{"compound": "PdNiK4S4", "space_group": "C2/m", "method": "HSE06 hybrid DFT", "cell volume V [Å³]": 473.4, "number of atoms in the cell": 20, "volume per atom [Å³]": 23.67}
{"compound": "perovskite ScTbO3", "method": "r2SCAN+rVV10", "cell volume V [Å³]": 244.2, "number of atoms in the cell": 20}
{"compound": "AcH2F", "space_group": "P63/mmc", "method": "r2SCAN meta-GGA", "cell volume V [Å³]": 118.8, "number of formula units Z": 2, "volume per atom [Å³]": 14.85}
{"compound": "Ir2Y6Br7", "space_group": "C2/m", "method": "GGA-PBEsol", "cell volume V (30 atoms) [Å³]": 823.5, "volume per atom [Å³]": 27.45}
{"compound": "Y4B", "space_group": "P-31m", "method": "r2SCAN meta-GGA", "cell volume V [Å³]": 1106, "number of formula units Z": 8}
{"compound": "Ag2NaRb3H6", "space_group": "P-3m1", "method": "r2SCAN meta-GGA", "cell volume V [Å³]": 254.6, "number of atoms in the cell": 12}
{"compound": "Y2PdGe", "space_group": "Amm2", "method": "r2SCAN meta-GGA", "cell volume V (8 atoms) [Å³]": 182.9}
{"compound": "Ag2ZnCl5", "space_group": "C2/c", "method": "r2SCAN+rVV10", "cell volume V (Z = 4) [Å³]": 803.8, "volume per atom [Å³]": 25.12}
{"compound": "USc2Li3S6", "space_group": "C2/m", "method": "r2SCAN meta-GGA", "cell volume V [Å³]": 460.3, "number of formula units Z": 2, "volume per atom [Å³]": 19.18}
{"compound": "YSc3InN5", "space_group": "I4mm", "method": "PET-OMat-S (machine-learned potential)", "cell volume V [Å³]": 250.8, "number of atoms in the cell": 20, "volume per atom [Å³]": 12.54}
{"compound": "VSnO2", "space_group": "R-3m", "method": "MACE-MPA-0 (machine-learned potential)", "cell volume V (hexagonal axes) [Å³]": 169.4, "number of formula units Z": 3, "volume per atom [Å³]": 14.11}
{"compound": "SnHfGe2O8", "space_group": "I-4m2", "method": "GGA-PBEsol", "cell volume V (Z = 2) [Å³]": 276.6}
{"compound": "Ga4N3As", "space_group": "P3m1", "method": "HSE06 hybrid DFT", "cell volume V [Å³]": 110.2, "number of atoms in the cell": 8, "volume per atom [Å³]": 13.78}
{"compound": "CoGe2", "space_group": "Fm-3m", "method": "r2SCAN meta-GGA", "cell volume V (12 atoms) [Å³]": 175.8}
{"compound": "MoW3S2Se6", "space_group": "P3m1", "method": "PBE+D3(BJ)", "cell volume V [Å³]": 230.2, "number of formula units Z": 1, "volume per atom [Å³]": 19.18}
{"compound": "Ge13Si3", "space_group": "Cm", "method": "PET-OMAD-S (machine-learned potential)", "cell volume V [Å³]": 709.4, "number of atoms in the cell": 32}
{"compound": "CrMo2Si2", "space_group": "P4/mbm", "method": "r2SCAN meta-GGA", "cell volume V (Z = 2) [Å³]": 140.0, "volume per atom [Å³]": 14.00}
{"compound": "NiPd2Mn2Co3", "space_group": "P-4m2", "method": "GGA-PBEsol", "cell volume V [Å³]": 96.50, "number of formula units Z": 1}
{"compound": "AlNaH4", "space_group": "C2", "method": "GGA-PBE", "cell volume V (Z = 6) [Å³]": 494.6}
{"compound": "LaKGeF6", "space_group": "P3", "method": "PET-MAD-S 1.6 (machine-learned potential)", "cell volume V (Z = 1) [Å³]": 139.6}
{"compound": "ZrRb2Cl4Br2", "space_group": "I4/m", "method": "HSE06 hybrid DFT", "cell volume V (Z = 2) [Å³]": 598.7}
{"compound": "Ta2ZrC3", "space_group": "P-3m1", "method": "r2SCAN meta-GGA", "cell volume V [Å³]": 70.08, "number of formula units Z": 1}
{"compound": "CdMg5TeS2Se3", "space_group": "Pmm2", "method": "PET-OMat-S (machine-learned potential)", "cell volume V (12 atoms) [Å³]": 256.6, "volume per atom [Å³]": 21.38}
{"compound": "Ca2CoGa4Ge2", "space_group": "I4/mmm", "method": "r2SCAN meta-GGA", "cell volume V (18 atoms) [Å³]": 340.9, "volume per atom [Å³]": 18.94}